CuEuSF [#129] | HSE06 | cell volume V (8 atoms): 135.1 Å³
NbV2CrN4 [#160] | MACE-MPA-0 (machine-learned potential) | cell volume V (hexagonal axes): 219.2 Å³ | number of atoms in the cell: 24 | volume per atom: 9.132 Å³
In2NiIrMg4 [#187] | PBEsol | cell volume V: 149.5 Å³ | number of formula units Z: 1
Ag2LaSrP2 [#164] | r2SCAN+SOC | cell volume V (6 atoms): 137.8 Å³
Ti3GaTl9O12 [#1] | HSEsol | cell volume V (50 atoms): 941.0 Å³ | volume per atom: 18.82 Å³
SnTi2 [#189] | optPBE-vdW | cell volume V (6 atoms): 113.7 Å³
CuNbTi [#129] | r2SCAN | cell volume V: 92.75 Å³ | number of formula units Z: 2
Zr3Sc3Ru2Rh4 [I4/mmm] | MACE-MPA-0 (machine-learned potential) | cell volume V (Z = 2): 415.0 Å³ | volume per atom: 17.29 Å³
K4Li3Be3BF16 [#218] | PBEsol | cell volume V (Z = 2): 811.6 Å³
Ti3WTaC5 [#160] | r2SCAN | cell volume V (hexagonal axes, 30 atoms): 312.1 Å³ | volume per atom: 10.40 Å³
CaPbZr2O6 [Pmm2] | PBE | cell volume V: 147.6 Å³ | number of formula units Z: 1
Sn2CoDy [#129] | r2SCAN+rVV10 | cell volume V: 171.5 Å³ | number of formula units Z: 2